DFT results

With r2SCAN+rVV10, we obtain for triclinic (XeF2)(N2O4) (P-1, No. 2) a field gradient Vzz (Xe) of 244 ×10²¹ V/m², a field gradient's asymmetry (Xe) of 0.03, a quadrupole coupling size (Xe) of 674 MHz, a highest NQR line (Xe) of 337 MHz, a field gradient Vzz (N) of -2.96 ×10²¹ V/m² and a field gradient's asymmetry (N) of 0.28. With r2SCAN+rVV10, we obtain for trigonal NaLiCdTe2 (P3m1, No. 156) a field gradient Vzz (Na) of 0.09 ×10²¹ V/m², a field gradient's asymmetry (Na) of 0.00, a quadrupole coupling size (Na) of 0.225 MHz, a highest NQR line (Na) of 0.113 MHz, a field gradient Vzz (Li) of 0.081 ×10²¹ V/m² and a field gradient's asymmetry (Li) of 0.00. With DFT (r2SCAN), we obtain for Rh2AgZn3 (Cmmm) a field gradient Vzz (Rh) of -0.38 ×10²¹ V/m², a field gradient's asymmetry (Rh) of 0.10, a field gradient Vzz (Ag) of 9.55 ×10²¹ V/m² and a field gradient's asymmetry (Ag) of 0.21. Calculations on monoclinic CsLaCuCl5 (C2/c, No. 15) with r2SCAN+rVV10 yield a field gradient Vzz (Cs) of 8.65 ×10²¹ V/m², a field gradient's asymmetry (Cs) of 0.07, a quadrupole coupling size (Cs) of 0.717 MHz, a highest NQR line (Cs) of 0.154 MHz, a field gradient Vzz (La) of -5.55 ×10²¹ V/m² and a field gradient's asymmetry (La) of 0.50. Calculations on orthorhombic CaEuAu2In4 (Amm2, No. 38) with DFT (r2SCAN) yield a field gradient Vzz (Ca) of 1.77 ×10²¹ V/m², a field gradient's asymmetry (Ca) of 0.72, a quadrupole coupling size (Ca) of 1.75 MHz, a highest NQR line (Ca) of 0.353 MHz, a field gradient Vzz (Eu) of 9.90 ×10²¹ V/m² and a field gradient's asymmetry (Eu) of 0.66. With DFT (r2SCAN), we obtain for YSc2PdO (P4/mmm) a field gradient Vzz (O) of 0.46 ×10²¹ V/m², a field gradient's asymmetry (O) of 0.00, a quadrupole coupling size (O) of 0.286 MHz and a highest NQR line (O) of 0.086 MHz. With DFT (r2SCAN), we obtain for monoclinic Ca2Ga3Al (Cm, No. 8) a field gradient Vzz (Al) of 0.73 ×10²¹ V/m², a field gradient's asymmetry (Al) of 0.78, a quadrupole coupling size (Al) of 2.59 MHz and a highest NQR line (Al) of 0.711 MHz. Calculations on triclinic NiP3O9 (P-1, No. 2) with r2SCAN+U yield a field gradient Vzz (Ni) of 2.13 ×10²¹ V/m², a field gradient's asymmetry (Ni) of 0.93, a quadrupole coupling size (Ni) of 8.34 MHz and a highest NQR line (Ni) of 4.73 MHz.